Calculated properties

| Compound | Space group | Theory | Bulk modulus K [GPa] |
|---|---|---|---|
| ZnGa2SiAs4 | I-4 | DFT-r2SCAN | 75 |
| Li2GeIrO6 | P2221 | DFT-r2SCAN | 130 |
| Ir3Cu2 | R-3m | DFT-r2SCAN | 278 |
| NaZn(CO3)(OH) | Pc, no. 7 | DFT-r2SCAN | 58 |
| SrNi2Al5 | Immm, no. 71 | DFT-r2SCAN | 84 |
| Zr2MoB6 | P6/mmm, no. 191 | DFT-r2SCAN | 260 |
| ZrFeAl | Amm2, no. 38 | DFT-r2SCAN | 123 |
| In5Ga4Sn | Cm, no. 8 | DFT-r2SCAN | 45 |
| Tb5As4Te | Immm | DFT-r2SCAN | 80 |
| Pr2SnSi2S8 | Cc, no. 9 | DFT-r2SCAN | 34 |
| La3Ga2Al | P4/mmm, no. 123 | DFT-r2SCAN | 55 |
| CaLaMg2 | Fm-3m, no. 225 | DFT-r2SCAN | 31 |
| La2NiZn | P2_1/m, no. 11 | DFT-r2SCAN | 37 |
| LaFeGa3 | Pm-3m, no. 221 | DFT-r2SCAN | 78 |
| MgCo2B2 | I4/mmm, no. 139 | DFT-r2SCAN | 193 |
| W3Ni3SiP2 | P-62m | DFT-r2SCAN | 272 |
| BaSrCu4Si2 | P-6m2, no. 187 | DFT-r2SCAN | 67 |
| La6Ge3N2 | I4/mmm | DFT-r2SCAN | 63 |
| Cs2MoOCl5 | I4mm | MACE-MPA-0 (machine-learned potential) | 8 |
| TbCo3B2 | P6/mmm, no. 191 | DFT-r2SCAN | 208 |
| CaHf3N4 | R-3m, no. 166 | DFT-r2SCAN | 225 |
| Ca2ZnF6 | P-31m, no. 162 | r²SCAN+rVV10 | 86 |
| InSb2O6 | P-31m, no. 162 | r²SCAN+rVV10 | 145 |
| Nb2PdIn | Pmma, no. 51 | DFT-r2SCAN | 153 |